{"formula": "NaZnP", "sg": "P4/nmm", "xc": "r2SCAN meta-GGA", "total (electronic + ionic) dielectric constant": 16}
{"formula": "CdIn2SnO6", "sg": "R-3", "xc": "GGA-PBEsol", "remark": "doubtful", "total (electronic + ionic) dielectric constant": 12}
{"formula": "InGa2AlAs4", "sg": "P-42m", "xc": "r2SCAN meta-GGA", "remark": "doubtful", "total (electronic + ionic) dielectric constant": 13}
{"formula": "ZnMnSi2O6", "sg": "C2/c", "xc": "r2SCAN+U and HSE06", "total (electronic + ionic) dielectric constant": 7}
{"formula": "Hf2BiNaO6", "sg": "R3", "case": "+3% uniaxial strain along [11-20]", "xc": "GGA-PBEsol", "total (electronic + ionic) dielectric constant": 34}
{"formula": "magnesium dititanate (MgTi2O5)", "sg": "C2/c", "xc": "r2SCAN meta-GGA", "total (electronic + ionic) dielectric constant": 33, "experimental value": "MgTi2O5 (pseudobrookite type, Cmcm): static permittivity = 16 (ceramic, 293 K, at 1 MHz)"}
{"formula": "Cd3S2Se", "sg": "R3m", "xc": "GGA-PBEsol", "remark": "doubtful", "total (electronic + ionic) dielectric constant": 10}
{"formula": "orthorhombic CaVO3", "sg": "Pnma", "xc": "r2SCAN+U, with HSE06's ε∞", "total (electronic + ionic) dielectric constant": 60}
{"formula": "BaCaCO3F2", "sg": "P63/mmc", "xc": "GGA-PBEsol", "total (electronic + ionic) dielectric constant": 25}
{"formula": "RuO2", "sg": "P21/c", "xc": "PBEsol+U", "total (electronic + ionic) dielectric constant": 32}
{"formula": "RhBiSr3O6", "sg": "R-3c", "xc": "r2SCAN meta-GGA", "total (electronic + ionic) dielectric constant": 20}
{"formula": "CoSrO6Br", "sg": "P312", "case": "+0.5% uniaxial strain along [0001]", "xc": "r2SCAN meta-GGA", "total (electronic + ionic) dielectric constant": 10}